Calculations on AgIO₃ (space group Pca2₁) with B3LYP yield a conventional cell volume (Z = 8) of 710.8 Å³. Calculations on NaLuRhSb (space group P4̄2m) with r2SCAN yield a conventional cell volume (Z = 4) of 331.4 Å³. With r²SCAN+rVV10, we obtain for CsRb₂InBr₄ (space group P2/m) a conventional cell volume of 325.1 Å³, a number of atoms in the cell of 8 and a volume per atom of 40.63 Å³. Calculations on TiTeSe₄ (space group C2/m) with r²SCAN+rVV10 yield a conventional cell volume of 307.1 Å³ and a number of formula units Z of 2. With r²SCAN+U, we obtain for Sr4CoRe2O12 (space group R-3m) a conventional cell volume (hexagonal axes, 57 atoms) of 713.6 Å³. With r2SCAN, we obtain for NdNi₄Si (space group Cmmm) a conventional cell volume (12 atoms) of 165.8 Å³ and a volume per atom of 13.82 Å³. Calculations on MnTcO3 (space group Pnma) with r2SCAN yield a conventional cell volume (Z = 4) of 212.8 Å³. Calculations on pyrite FeS₂ (space group Pa3̄) with OFR2 yield a conventional cell volume (12 atoms) of 155.8 Å³ and a volume per atom of 12.98 Å³. Calculations on MgY2NiLi (space group Cmmm) with optB86b-vdW yield a conventional cell volume (20 atoms) of 455.5 Å³. Calculations on K2LiBi (space group P63/mmc) with HSE06+D3 yield a conventional cell volume of 260.2 Å³, a number of atoms in the cell of 8 and a volume per atom of 32.53 Å³. With SevenNet-l3i5 (machine-learned potential), we obtain for FeCo2Ni (space group P4/mmm) a conventional cell volume of 41.33 Å³ and a number of atoms in the cell of 4. With LDA, we obtain for B33 HfPt (space group Cmcm) a conventional cell volume (Z = 4) of 143.2 Å³. Calculations on NaMg₂InS₄ (space group I4̄2m) with HSE06 yield a conventional cell volume of 393.7 Å³, a number of formula units Z of 2 and a volume per atom of 24.61 Å³. Calculations on Mo₃WN₂ (space group Pmm2) with HSE06 yield a conventional cell volume of 70.53 Å³, a number of formula units Z of 1 and a volume per atom of 11.76 Å³. With HSE06, we obtain for Pd3Se4 (space group C2/m) a conventional cell volume of 272.5 Å³ and a number of formula units Z of 2. Calculations on KNa₂Cl₃ (space group Immm) with r²SCAN+D3(BJ) yield a conventional cell volume of 294.5 Å³ and a number of formula units Z of 2. With r2SCAN, we obtain for SrPt₃Si₂ (space group P6/mmm) a conventional cell volume (Z = 1) of 106.3 Å³. With r2SCAN, we obtain for KNa2LaPd6B2 (space group P6/mmm) a conventional cell volume of 223.3 Å³ and a number of atoms in the cell of 12. With r²SCAN+rVV10, we obtain for Ba3Zr2O7 (space group I4/mmm) a conventional cell volume of 382.3 Å³, a number of formula units Z of 2 and a volume per atom of 15.93 Å³. With PBEsol, we obtain for IrNiCu5 (space group Cm) a conventional cell volume (Z = 2) of 163.4 Å³. Calculations on cassiterite (SnO₂) with PET-OMAD-S (machine-learned potential) yield a conventional cell volume (Z = 2) of 73.08 Å³. With r²SCAN+rVV10, we obtain for ZrTiSb (space group P4/nmm) a conventional cell volume of 122.2 Å³ and a number of formula units Z of 2. With PBEsol, we obtain for TaPd₅Zn₄ (space group P4/mmm) a conventional cell volume (10 atoms) of 141.3 Å³ and a volume per atom of 14.13 Å³. Calculations on Ca₂CdAl₇ (space group P4mm) with HSE06 yield a conventional cell volume (10 atoms) of 214.6 Å³.